{"formula": "CoNbCl6", "sg": "P1", "xc": "r2SCAN+U+rVV10", "theoretical density [g/cm^3]": 3.14, "energy above the lowest-energy combination of other phases [meV/atom]": 46}
{"formula": "Li2FeW2O8 (lithium iron tungsten oxide)", "sg": "P-1, No. 2", "xc": "r2SCAN+U", "theoretical density [g/cm^3]": 6.79, "energy above the lowest-energy combination of other phases [meV/atom]": -8}
{"formula": "BaMnAsF", "sg": "P4/nmm, No. 129", "xc": "r2SCAN+U", "theoretical density [g/cm^3]": 5.31}
{"formula": "Po(SeO3)2", "sg": "P-3, No. 147", "xc": "r2SCAN+rVV10", "theoretical density [g/cm^3]": 5.44, "cohesive energy Ec [eV/atom]": 3.66}